r2SCAN meta-GGA predicts that cerium copper zinc phosphide (CeCuZnP$_2$) [P3m1] has a cell volume of 94.40 Å³ and a number of formula units Z of 1. GGA-PBEsol predicts that Y4HfRh5 [P4/mmm] has a cell volume (Z = 1) of 188.3 Å³.